Simulation summary

NH4Zr2(PO4)3 in R3c by r2SCAN -> average Bader volume per N atom 15.1 Å³, average Bader volume per H atom 3.0 Å³, average Bader volume per Zr atom 10.0 Å³, average Bader volume per P atom 2.8 Å³, average Bader volume per O atom 17.0 Å³
Ba<sub>2</sub>Ce<sub>2</sub>O<sub>5</sub> in C2/m by r2SCAN+U -> average Bader volume per Ba atom 24.9 Å³, average Bader volume per Ce atom 19.1 Å³, average Bader volume per O atom 17.0 Å³